{"compound": "Co2TaSi2", "space_group": "Fmmm", "method": "DFT (r2SCAN)", "volume of the unit cell (Z = 4) [Å³]": 248.9}
{"compound": "indium sulfide", "space_group": "R-3m", "method": "DFT (LDA)", "cell volume V (hexagonal axes) [Å³]": 318.7, "number of atoms in the cell": 15}
{"compound": "MgHg4S4Se", "space_group": "R3m", "method": "CHGNet 0.3.0 (machine-learned potential)", "cell volume (hexagonal axes) [Å³]": 810.9, "number of atoms in the cell": 30}
{"compound": "PdGa2Al3", "space_group": "I4cm", "method": "DFT (r2SCAN)", "unit-cell volume (Z = 4) [Å³]": 402.2}
{"compound": "boron carbide", "space_group": "Cm", "method": "PET-OMATPES (a learned potential that was trained on r²SCAN), at its own relaxed structure and not DFT's", "conventional cell volume [Å³]": 216.9, "number of atoms in the cell": 30, "volume per atom [Å³]": 7.230}
{"compound": "CoCu3Pt4", "space_group": "P4/mmm", "method": "EAM (force field)", "unit cell volume [Å³]": 102.6, "number of atoms in the cell": 8, "volume per atom [Å³]": 12.82}
{"compound": "Fe5Ir", "space_group": "Cmmm", "method": "DFT (r2SCAN)", "volume of the conventional unit cell [Å³]": 148.0, "number of atoms in the cell": 12}
{"compound": "ScGe2NbO6", "space_group": "Amm2", "method": "DFT (PBEsol)", "unit-cell volume (Z = 2) [Å³]": 266.7}
{"compound": "CaAl2Se2Te2", "space_group": "Cccm", "method": "DFT (LDA)", "unit-cell volume [Å³]": 748.8, "number of formula units Z": 4}
{"compound": "La2Pd4AlSn", "space_group": "P-3m1", "method": "DFT (r2SCAN)", "cell volume V [Å³]": 172.2, "number of atoms in the cell": 8}
{"compound": "InGeSbTe4", "space_group": "I-4m2", "method": "DFT (LDA)", "volume of the unit cell (Z = 2) [Å³]": 412.9}
{"compound": "Mg2SeI2", "space_group": "R-3m", "method": "MACE-MPA-0+D3(BJ) (machine-learned potential)", "volume of the unit cell (hexagonal axes) [Å³]": 409.4, "number of atoms in the cell": 15}
{"compound": "Pd5Cu3", "space_group": "C2/m", "method": "r²SCAN+D3(BJ)-ATM", "unit cell volume [Å³]": 442.2, "number of atoms in the cell": 32, "volume per atom [Å³]": 13.82}
{"compound": "C6H10ClNO2", "space_group": "P-1", "method": "HSE06+D3", "unit cell volume [Å³]": 370.3, "number of formula units Z": 2, "volume per atom [Å³]": 9.257}
{"compound": "Co2ZrTi2", "space_group": "I4/mmm", "method": "MACE-MPA-0 (machine-learned potential)", "remark": "doubtful: it relaxed to a cell whose proportions differ from the given one's by over 8%", "cell volume [Å³]": 157.8, "number of atoms in the cell": 10, "volume per atom [Å³]": 15.78}
{"compound": "CaPbSe2", "space_group": "R-3m", "method": "DFT (r2SCAN)", "unit cell volume (hexagonal axes, 12 atoms) [Å³]": 336.8}
{"compound": "ruthenium aluminide", "space_group": "Pm", "method": "hybrid DFT (HSE06)", "volume of the unit cell [Å³]": 108.3, "number of formula units Z": 4}
{"compound": "Ti3Te7", "space_group": "P21/m", "method": "r²SCAN+rVV10", "unit cell volume [Å³]": 580.6, "number of atoms in the cell": 20, "volume per atom [Å³]": 29.03}
{"compound": "otavite (CdCO3)", "space_group": "R-3c", "method": "SCAN", "conventional cell volume (hexagonal axes) [Å³]": 342.3, "number of formula units Z": 6}
{"compound": "AuCdGe8", "space_group": "Cmmm", "method": "PET-OMat-S (machine-learned potential)", "cell volume [Å³]": 433.9, "number of formula units Z": 2}
{"compound": "YNiAl2", "space_group": "Cmcm", "method": "DFT (r2SCAN)", "volume of the unit cell (Z = 4) [Å³]": 283.5, "volume per atom [Å³]": 17.72}
{"compound": "NbTa2VC4", "space_group": "P4/mmm", "method": "DFT (PBEsol)", "unit cell volume [Å³]": 84.16, "number of atoms in the cell": 8, "volume per atom [Å³]": 10.52}
{"compound": "BaLaPSe", "space_group": "R3m", "method": "MACE-MPA-0+D3(BJ) (machine-learned potential)", "unit cell volume (hexagonal axes) [Å³]": 375.2, "number of formula units Z": 3}
{"compound": "InGa4N2As3", "space_group": "R3m", "method": "DFT (PBEsol)", "unit cell volume (hexagonal axes, Z = 3) [Å³]": 563.7}